LaAlSe2 (No. 6)
functional: DFT-r2SCAN
conduction-band effective mass: 0.49 m₀

Ge4SiSe6 (No. 9)
functional: r2SCAN+rVV10
conduction-band effective mass: 2.00 m₀

ZrGe2O6 (C2/c)
functional: DFT-r2SCAN
conduction-band effective mass: 0.83 m₀

C2HCl5 (P21/c)
functional: rVV10
conduction-band effective mass: 2.32 m₀

Cs2AgI3 (Pnma)
functional: r2SCAN+rVV10
conduction-band effective mass: 0.37 m₀

LiBaPuO5 (No. 15)
functional: DFT-r2SCAN
conduction-band effective mass: 5.20 m₀

VO(SeO3) (No. 14)
functional: r2SCAN+U
conduction-band effective mass: 2.70 m₀

KTaMoO6 (No. 143)
functional: DFT-r2SCAN
conduction-band effective mass: 12.00 m₀

BAl2P2As (No. 156)
functional: DFT-HSE06
remark: doubtful
conduction-band effective mass: 0.33 m₀

CsSmGeSe4 (No. 19)
functional: r2SCAN+rVV10
conduction-band effective mass: 1.10 m₀

CaGeF6 (No. 166)
functional: DFT-r2SCAN
conduction-band effective mass: 0.58 m₀

AgGa4Te7 (No. 31)
functional: r2SCAN+rVV10
conduction-band effective mass: 0.68 m₀

CaAgSeCl (No. 166)
functional: mBJ
conduction-band effective mass: 0.62 m₀

CaZnOS (No. 29)
functional: DFT-r2SCAN
conduction-band effective mass: 0.36 m₀

Cs2HfI5Cl (I4mm)
functional: r2SCAN+rVV10
conduction-band effective mass: 1.20 m₀

LiHfIrGe (No. 216)
functional: DFT-r2SCAN
conduction-band effective mass: 0.43 m₀

ScIn3AlN5 (No. 44)
functional: DFT (LDA)
conduction-band effective mass: 0.14 m₀

C14H10BrF3O4 (No. 2)
functional: r2SCAN+rVV10
conduction-band effective mass: 25.00 m₀

C12H11CuIN3S2 (P-1)
functional: r2SCAN+rVV10
conduction-band effective mass: 9.40 m₀

HfPtS3Se (No. 6)
functional: r2SCAN+D3(BJ)
conduction-band effective mass: 0.46 m₀

Y2NpN4 (Pbam)
functional: DFT-r2SCAN
conduction-band effective mass: 1.30 m₀

LiYCr2O8 (No. 119)
functional: DFT-r2SCAN
conduction-band effective mass: 1.30 m₀

CsBiSSe (No. 160), +0.8% (0001) biaxial strain
functional: DFT-r2SCAN
conduction-band effective mass: 0.23 m₀

SrCa3Al4O10 (No. 1)
functional: N12
conduction-band effective mass: 0.48 m₀

In4S4TeSe (No. 44)
functional: mTASK
conduction-band effective mass: 0.42 m₀

Rb3MgH5 (No. 140)
functional: DFT-r2SCAN
conduction-band effective mass: 0.81 m₀

Ba4TiP4 (P42/nmc)
functional: r2SCAN+rVV10
conduction-band effective mass: 0.70 m₀

La2CuTi3O10 (No. 119)
functional: DFT-r2SCAN
conduction-band effective mass: 5.80 m₀

H-type La2Si2O7 (No. 2)
functional: DFT-r2SCAN
conduction-band effective mass: 13.00 m₀

C8H6AgF6N4P (No. 43)
functional: r2SCAN+rVV10
conduction-band effective mass: 4.60 m₀

Li4Fe3TeO12 (No. 3)
functional: r2SCAN+U
conduction-band effective mass: 9.60 m₀

ceria (CeO2)
functional: DFT-r2SCAN
conduction-band effective mass: 6.40 m₀